Simulation summary

With r²SCAN with spin–orbit coupling, we obtain for electrons as charge carriers in monoclinic Bi14O16(SeO4)5 [C2, #5] a Seebeck coefficient S at T = 900 K and doping concentration 1e+18 cm⁻³ of -612 μV/K, a Seebeck coefficient S at T = 900 K and doping concentration 1e+19 cm⁻³ of -414 μV/K, a Seebeck coefficient S at T = 900 K and doping concentration 1e+20 cm⁻³ of -218 μV/K and a Seebeck coefficient S at T = 900 K and doping concentration 1e+21 cm⁻³ of -56 μV/K. With r2SCAN meta-GGA, we obtain for tetragonal ThFeAsN [P4/nmm, #129] (600 K) a frequency ω at which the normalized cumulative κ_L of 100 nm grains reaches 50% of 80 cm⁻¹ and a frequency ω at which the normalized cumulative κ_L of 100 nm grains reaches 90% of 445 cm⁻¹. With r²SCAN+rVV10, we obtain for monoclinic SrDyAgSe3 [P2_1/m, #11] an n-type DOS effective mass of 0.56 m0, an effective density of states for electrons at room temperature of 1e+19 cm⁻³, an energy separation between the two lowest conduction bands of 0.39 eV, a hole effective mass m_h* of 0.83 m0, a hole DOS mass m_dh of 1.5 m0 and an effective density of states in the valence band at room temperature of 4.5e+19 cm⁻³. With HSE06 hybrid DFT, we obtain for a H-for-O substitution (H_O) in glassy Hf33.33O66.67 (site-to-site average) (remark: this method failed its lab check; a learned potential made the glass; the carrier often lies away from the defect) a (+/−) thermodynamic transition level above the valence band edge of 4.71 eV and a (+/−) thermodynamic transition level below the conduction band edge of 0.91 eV. With rev-vdW-DF2, we obtain for tetragonal Nb4CrMoB4 [P4/m, #83] (constrained to the Nb4CrCuB4 lattice) a theoretical energy gap of 0.00 eV. Calculations on orthorhombic NbVO5 [Pnma, #62] with r²SCAN+rVV10 yield a cell volume per atom of 13.9 Å^3/atom. With r2SCAN meta-GGA, we obtain for Ca2HfS4 [Cmmm] an upper limit of the phonon spectrum of 347 cm⁻¹, a maximum longitudinal phonon frequency at the Gamma point of 347 cm⁻¹, an average phonon wavenumber of 206 cm⁻¹, a Debye temperature from the first moment of the phonon density of states of 395 K, a widest gap in the phonon density of states of 0 cm⁻¹ and an E_ZPE of 38.2 meV per atom. Calculations on triclinic BiCuMo2O8 [P1, #1] with r2SCAN meta-GGA yield a static dielectric constant of 56.6.